{"formula": "PbCuHo", "sg": "No. 186", "xc": "DFT-HSE06", "intrinsic conductivity per unit relaxation time (σ/τ) at T = 300 K [×10¹⁸ per Ω m s]": 110, "intrinsic conductivity per unit relaxation time (σ/τ) at T = 600 K [×10¹⁸ per Ω m s]": 110, "intrinsic conductivity per unit relaxation time (σ/τ) at T = 900 K [×10¹⁸ per Ω m s]": 110}
{"formula": "Hf3MoAl2", "sg": "P-3m1", "xc": "DFT-r2SCAN", "volumetric mass density [g/cm³]": 10.27, "mean distance to the closest neighbouring atom [Å]": 2.823, "lattice constant a [Å]": 4.703, "lattice parameter c [Å]": 5.786, "⟨dNN⟩ (Mo site, 14-fold coordination) [Å]": 3.044}
{"formula": "Pu₂ZnCuO₈", "sg": "No. 65", "xc": "r²SCAN+U", "magnitude of ms(Cu) with SOC [μ_B]": 0.61, "magnitude of ms(Pu) with SOC [μ_B]": 1.77}
{"formula": "La₂OTe₂", "sg": "No. 72", "case": "p-type carriers", "xc": "HSE06 + SOC", "S (300 K, doping 1e+18 cm⁻³) [μV/K]": 379, "S (300 K, doping 1e+19 cm⁻³) [μV/K]": 192, "S (300 K, doping 1e+20 cm⁻³) [μV/K]": 63, "S (300 K, doping 1e+21 cm⁻³) [μV/K]": 27}
{"formula": "TbBS3", "sg": "Pna21", "case": "at 600 K", "xc": "DFT-r2SCAN", "κ_lat (a axis) [W m⁻¹ K⁻¹]": 1.2, "lattice thermal conductivity along the b axis [W m⁻¹ K⁻¹]": 0.97, "κL along c [W m⁻¹ K⁻¹]": 1.2}
{"formula": "GaFe₂", "sg": "No. 164", "xc": "DFT (LDA)", "atomic volume [Å³ per atom]": 11.4}
{"formula": "Rh₅Sr₂Si₄", "sg": "No. 69", "xc": "DFT-r2SCAN", "average Bader volume per Sr atom [Å³]": 17.8, "average Bader volume per Rh atom [Å³]": 20.8, "average Bader volume per Si atom [Å³]": 14.1}
{"formula": "ordered Sr₀.₂Ca₀.₈Sn₃", "sg": "No. 123", "xc": "DFT-r2SCAN", "imaginary part of the dielectric constant due to interband transitions at 0.5 eV": 199, "imaginary part of the dielectric constant due to interband transitions at 0.75 eV": 135, "imaginary part of the dielectric constant due to interband transitions at 1 eV": 86, "imaginary part of the dielectric constant due to interband transitions at 1.25 eV": 47, "imaginary part of the dielectric constant due to interband transitions at 1.5 eV": 39, "imaginary part of the dielectric constant due to interband transitions at 2 eV": 19}
{"formula": "Pbca HfO2(010) on Fd-3m Y2Ti2O7(100)", "xc": "r²SCAN+rVV10 with HSE06 band edges", "ΔEv (HfO₂ relative to Y₂Ti₂O₇) [eV]": 0.676, "ΔEc (HfO₂ relative to Y₂Ti₂O₇) [eV]": 2.18}
{"formula": "MnRbCsF₅", "sg": "No. 47", "xc": "r²SCAN+U", "modulus of the rubidium nuclear quadrupole coupling e²Qq/h [MHz]": 18.7, "highest Rb NQR frequency [MHz]": 9.37, "Mn-site Vzz [×10²¹ V/m²]": -6.24, "EFG asymmetry (Mn)": 0.04, "modulus of the manganese nuclear quadrupole coupling e²Qq/h [MHz]": 49.8, "highest Mn NQR frequency [MHz]": 14.9}
{"formula": "Hf₃CB₂", "sg": "No. 139", "xc": "DFT-PBEsol", "in-plane ρ0 × λ (⊥ c) [10⁻¹⁶ Ω m²]": 8.724, "c-axis resistivity–mean free path product [10⁻¹⁶ Ω m²]": 9.447, "isotropic Poisson ratio (VRH)": 0.248, "longitudinal wave velocity of the polycrystalline aggregate [km/s]": 5.481, "speed of sound (shear waves, polycrystal) [km/s]": 3.173, "θD from the mean sound velocity [K]": 444.2}
{"formula": "SrSe(100) [Fm3̄m]/B₄C(010) [Cm] interface", "xc": "r²SCAN+rVV10", "closest atomic contact across the interface [Å]": 2.12}